Within r2SCAN, ZrNi8Zn5Ga2Al2 in Amm2, No. 38 (remark: the magnetic order is undecided) is found to have a maximum local magnetic moment of 0.37 μB, a μ0M of 0.05 T, an abs(P(EF)) of 4 % and a FM stabilisation energy against the most favourable competing order of 0.0 meV per magnetic atom.
Within r2SCAN, titanium vanadium cobalt germanide (Ti47VCoGe47) in Pm, No. 6 (remark: the magnetic order is undecided) is found to have a maximum local magnetic moment of 1.21 μB, a μ0M of 0.01 T and an abs(P(EF)) of 9 %.